magnesium iridium copper germanide (Mg4IrCuGe2) (space group P-6m2, hexagonal) by DFT (LDA) => unit cell volume 134.2 Å³, number of formula units Z 1, volume per atom 16.78 Å³
NbAl intermetallic (space group P4/nmm, tetragonal) by hybrid DFT (HSE06) => unit cell volume 69.23 Å³, number of atoms in the cell 4